C4H16Cl2N8NiS4 in I4, tetragonal by r²SCAN+rVV10 => cell volume (70 atoms) 797.3 Å³
KLiPtBr6 in P312 by r²SCAN+rVV10 => cell volume 274.2 Å³, number of formula units Z 1
Pb2 Se1 Te1 in R-3m, rhombohedral by r2SCAN meta-GGA => cell volume (hexagonal axes) 384.9 Å³, number of atoms in the cell 12
Ti6Ga2C in P-3m1 by r2SCAN meta-GGA => cell volume 135.5 Å³, number of formula units Z 1
6H-Ba4Ta2O9 in P6_3/m, hexagonal by r2SCAN meta-GGA => cell volume 532.5 Å³, number of atoms in the cell 30
CsGaSiTe4 in I-4 by r2SCAN meta-GGA => cell volume 560.1 Å³, number of formula units Z 2, volume per atom 40.01 Å³
Bi1 Sb5 Se9 in P31m, trigonal by HSE06+D3 => cell volume 421.0 Å³, number of atoms in the cell 15
Ge1 O2 Zr2 in P-1, triclinic by r2SCAN meta-GGA => cell volume 1194 Å³, number of formula units Z 16
barium molybdenum tungsten oxide Ba2MoWO8 in I-4, tetragonal by DFT (PBEsol) => cell volume 396.4 Å³, number of atoms in the cell 24
Cl1 F1 N4 Sr4 in C2, monoclinic by DFT (PBEsol) => cell volume 368.2 Å³, number of formula units Z 2
chalcopyrite AgAlTe2 by HSE06+D3 => cell volume 467.4 Å³, number of formula units Z 4
Sr2BeP2 in Cmc21 by PET-OMat-S (machine-learned potential) => cell volume (Z = 4) 496.8 Å³
YAg3B in Pm-3m by PET-OMat-S (machine-learned potential) => cell volume 90.02 Å³, number of atoms in the cell 5
Li2GeTe3 in Cmc21 by r2SCAN meta-GGA => cell volume (Z = 4) 739.2 Å³
F1 O2 Ta1 in Imma, orthorhombic by SevenNet-0 (machine-learned potential) => cell volume 250.0 Å³, number of atoms in the cell 16
Na3GdAu2In6 in P63/mmc by PBE+U => cell volume 628.3 Å³, number of formula units Z 2, volume per atom 26.18 Å³
O1 Se1 Zr1 in P2_13, cubic by optB88-vdW => cell volume 201.6 Å³, number of formula units Z 4, volume per atom 16.80 Å³
In2 S1 Si1 in P-4m2, tetragonal by r2SCAN meta-GGA => cell volume 108.7 Å³, number of formula units Z 1
ScNiGe in P63mc by SG4 => cell volume 91.19 Å³, number of formula units Z 2
Mg4 S5 Se3 Zn4 in P1, triclinic by r2SCAN meta-GGA => cell volume 357.4 Å³, number of atoms in the cell 16
manganese silver fluoride Mn2Ag2F7 in Imma, orthorhombic by PBE+U => cell volume (44 atoms) 645.5 Å³, volume per atom 14.67 Å³
AgHgPO4 in Pc by SevenNet-l3i5+D3(BJ) (machine-learned potential) (remark: doubtful: it relaxed to a cell whose proportions differ from the given one's by over 8%) => cell volume (Z = 2) 211.1 Å³
intermetallic Cr5Co in Cmmm, orthorhombic by MACE-MPA-0 (machine-learned potential) (remark: not the ground state) => cell volume 138.7 Å³, number of formula units Z 2
intermetallic Mn5FeCo4 in P4/mmm, tetragonal by r2SCAN meta-GGA => cell volume (Z = 1) 118.7 Å³
ScFe2CoC in P4/mmm by DFT (PBEsol) => cell volume (5 atoms) 53.36 Å³
barium mercury telluride BaHgTe2 in R-3m, rhombohedral by DFT (PBEsol) => cell volume (hexagonal axes) 413.0 Å³, number of atoms in the cell 12
intermetallic IrCu4Al5 in P4/m, tetragonal by r2SCAN meta-GGA => cell volume (Z = 1) 130.1 Å³, volume per atom 13.01 Å³
Al1 Cu1 N4 Si2 in I-4, tetragonal by PET-OMAD-S+D3(BJ) (machine-learned potential) => cell volume 154.4 Å³, number of formula units Z 2, volume per atom 9.649 Å³
Sr4SbPBr2 in I-4m2 by HSE06 hybrid DFT => cell volume 552.0 Å³, number of atoms in the cell 16
α-Bi2SeO5 in Aem2, orthorhombic by r²SCAN+D3(BJ) => cell volume 1013 Å³, number of atoms in the cell 64, volume per atom 15.83 Å³
Ga2 N4 Si1 Zn1 in Pmm2, orthorhombic by r2SCAN meta-GGA => cell volume 87.45 Å³, number of formula units Z 1, volume per atom 10.93 Å³
TiCo6Ge6 in P6/mmm by DFT (PBEsol) => cell volume (Z = 1) 162.9 Å³, volume per atom 12.53 Å³